Compound	Space group	System	Method	Remark	E_vac − E_VBM [eV]
SmBO3	P-1	(001) surface, ending in 2 O over Sm, from the bulk band edges	DFT-r2SCAN	4f levels left out	6.50
Hg2 S1 Te2 Zn1 (11-20)	P3m1, No. 156	4.4 Å thick	DFT-HSE06	-	5.84
F1 I1 Rb1	-	slab cut parallel to the (101) plane, with a thickness of about 8 Å, orientation given in the ordered crystal's own axes	DFT-PBEsol	-	4.24
strontium uranate (SrUO4)	Pbcm, No. 57	(102) surface	DFT-r2SCAN	-	6.07